First-principles data

- Ni4Ta2O9 (P-3c1), at 600 K: r2SCAN+U phonon thermal conductivity (κph) 4.0 W/(m K), phonon thermal conductivity of the isotopically pure crystal 4.0 W/(m K), lattice thermal conductivity κL for 100 nm grains 2.9 W/(m K), lattice component of thermal diffusivity 1.1 mm²/s, isochoric volumetric heat capacity 3.63 MJ/(m³ K), anharmonic phonon line width in % of frequency (heat-capacity-weighted average) 4.9